| compound | space group | system | functional | remark | result |
|---|---|---|---|---|---|
| Al$_{4}$SiC$_{4}$ | P6$_{3}$mc, hexagonal | +0.75% uniaxial strain along [11-20] | r2SCAN+D3(BJ)-ATM | without LO-TO splitting | maximum zone-center phonon frequency (no LO-TO splitting) 922 cm⁻¹ |
| La$_{2}$Zr$_{2}$O$_{7}$(110) [Fd-3m]/PrAlO$_{3}$(10-14) [R-3c] | - | - | r2SCAN+rVV10 | - | work of interfacial separation 0.866 J m⁻²; shortest distance across the interface 2.07 angstrom; dipole-induced potential shift at the interface -0.718 eV |
| amorphous Al55La23Mg22 oxynitride with 7% N | - | - | r2SCAN+rVV10 | a learned potential made the glass | mean Z*_Al 2.60 e; mean Z*_La 3.93 e; mean Z*_Mg 2.02 e; mean Z*_N -2.26 e; mean Z*_O -2.05 e |
| SrPtNpO$_{6}$ | P-31c, trigonal | - | r²SCAN | - | mean Sr Bader volume 17.8 Å^3; mean Pt Bader volume 12.6 Å^3; mean Np Bader volume 14.2 Å^3; mean O Bader volume 15.1 Å^3 |